Simulation summary

Ga3PAs2 (I-4m2) | GFN1-xTB (tight binding) | unit cell volume: 281.7 Å³ | number of atoms in the cell: 12
IrRhCu2 (P3m1) | PET-OMat-S (machine-learned potential) | volume of the conventional unit cell (Z = 1): 53.30 Å³ | volume per atom: 13.32 Å³
CaCu3 (#166) | GGA-PBEsol | unit cell volume (hexagonal axes): 211.4 Å³ | number of formula units Z: 3
O2Pb (#129) | r²SCAN | cell volume V: 108.1 Å³ | number of formula units Z: 2 | volume per atom: 18.01 Å³
In3Te4 (#12) | PET-OMat-S (machine-learned potential) | unit-cell volume: 468.1 Å³ | number of formula units Z: 2
B2CsO6Sb (#167) | r²SCAN | cell volume (hexagonal axes): 868.8 Å³ | number of atoms in the cell: 60
S5Sb2Zr (#12) | r2SCAN+rVV10 | unit cell volume: 408.3 Å³ | number of formula units Z: 2 | volume per atom: 25.52 Å³
Cs2La2O10Ti3 (#15) | r2SCAN+U+rVV10 | unit cell volume (68 atoms): 974.4 Å³
Cr2Mn3S6 (#164) | r²SCAN | conventional cell volume: 196.8 Å³ | number of atoms in the cell: 11
Nb2O5Sn (#13) | r2SCAN+rVV10 | unit cell volume (80 atoms): 1109 Å³
S5SeZn6 (#156) | GGA-PBEsol | conventional cell volume: 236.6 Å³ | number of formula units Z: 1 | volume per atom: 19.72 Å³
Bi4GaIn3 (#121) | r2SCAN+rVV10 | volume of the conventional unit cell: 578.6 Å³ | number of formula units Z: 2 | volume per atom: 36.16 Å³
AsRbZn (#129) | LDA | volume of the unit cell (6 atoms): 145.7 Å³ | volume per atom: 24.29 Å³
HO2SrV (#123) | GGA-PBEsol | conventional cell volume: 54.31 Å³ | number of formula units Z: 1 | volume per atom: 10.86 Å³
ordered PbGe0.5Sn0.5 (#160) | GGA-PBE | unit cell volume (hexagonal axes, 12 atoms): 439.6 Å³
Fe3IrSi4 (#146) | r²SCAN | conventional cell volume (hexagonal axes): 280.6 Å³ | number of atoms in the cell: 24
Cu3O4 (#14) | r2SCAN+U | unit cell volume: 140.7 Å³ | number of formula units Z: 2
CaSr4Zn (#123) | HSE | volume of the conventional unit cell: 273.6 Å³ | number of formula units Z: 1
w-BN (P63mc) | HISS | unit cell volume (Z = 2): 23.06 Å³
AsGaLa2Ni2 (#44) | SevenNet-0 (machine-learned potential) | conventional cell volume: 255.3 Å³ | number of formula units Z: 2
ClMoSe (#2) | r2SCAN+rVV10 | unit cell volume: 251.0 Å³ | number of formula units Z: 4
BrCl3KRbTl2 (#6) | r²SCAN | cell volume V: 277.3 Å³ | number of formula units Z: 1
CoGeTa4 (#97) | LDA | cell volume V (Z = 2): 186.4 Å³
AsGa3InPSb2 (#6) | LDA | unit cell volume: 203.6 Å³ | number of formula units Z: 1